DFT results

tetragonal NbTe4 (P4/mcc) / MACE-MPA-0 (machine-learned potential) / unit cell volume 294.6 Å³ / number of formula units Z 2